DFT results

Cd5ZnSSe5 (R3) by Stillinger-Weber (force field) => cell volume V (hexagonal axes) 947.9 Å³, number of atoms in the cell 36
CdMg5S2Se3Te (Pmm2) by PET-OMat-S (machine-learned potential) => cell volume V (Z = 1) 256.6 Å³
F4NbRb2 (I4/mmm) by r²SCAN => cell volume V 257.2 Å³, number of formula units Z 2
LuPd3Au (P1) by r²SCAN => cell volume V 85.04 Å³, number of atoms in the cell 5
AlBiS (Pnma) by r²SCAN => cell volume V 322.3 Å³, number of formula units Z 4
zinc-blende ZnS by r2SCAN+D4 => cell volume V 154.8 Å³, number of formula units Z 4
Ga2AlAs3 (I-4m2) by GFN1-xTB (tight binding) => cell volume V 278.6 Å³, number of atoms in the cell 12
AgIn3Pt12 (P4/mmm) by r²SCAN => cell volume V 256.8 Å³, number of atoms in the cell 16, volume per atom 16.05 Å³
GeSi3 (P-4m2) by GGA-PBE => cell volume V 84.80 Å³, number of formula units Z 1
C7H5P (Pc) by HSE06+D3 => cell volume V 323.0 Å³, number of atoms in the cell 26, volume per atom 12.42 Å³
magnesia (MgO) (P63/mmc) by r²SCAN => cell volume V 112.1 Å³, number of formula units Z 6
Gd5Sb2Si2 (Cmce) by GGA-PBE => cell volume V 960.5 Å³, number of formula units Z 4, volume per atom 26.68 Å³
B2 MnPd by GGA-PBE => cell volume V 29.99 Å³, number of atoms in the cell 2, volume per atom 15.00 Å³
MnSe4Sn (P-1) by r2SCAN+rVV10 => cell volume V (6 atoms) 142.6 Å³
Ga2Zr (P6/mmm) by r²SCAN => cell volume V (3 atoms) 53.02 Å³, volume per atom 17.67 Å³
BaO6SrZr2 (Fm-3m) by GGA-PBEsol => cell volume V 573.0 Å³, number of formula units Z 4
Ir3La (R-3m) by r²SCAN => cell volume V (hexagonal axes) 669.5 Å³, number of atoms in the cell 36
orthorhombic lanthanum cuprate by r²SCAN => cell volume V (Z = 4) 381.4 Å³
Mg2Pd3Sb (P-3m1) by HSEsol => cell volume V (6 atoms) 96.64 Å³, volume per atom 16.11 Å³
FeNiB (Ima2) by PET-OMat-S (machine-learned potential) => cell volume V 107.0 Å³, number of atoms in the cell 12
NiAs-type chromium arsenide by PET-OMat-S (machine-learned potential) => cell volume V 65.90 Å³, number of formula units Z 2
AlAu4Ga3Zr4 (P-43m) by r²SCAN => cell volume V 246.7 Å³, number of atoms in the cell 12, volume per atom 20.56 Å³
Lu3SeS2 (P-3m1) by r²SCAN => cell volume V 121.1 Å³, number of formula units Z 1, volume per atom 20.19 Å³
TlAgTeBr6 (P312) by r2SCAN+rVV10 => cell volume V (Z = 1) 309.2 Å³, volume per atom 34.36 Å³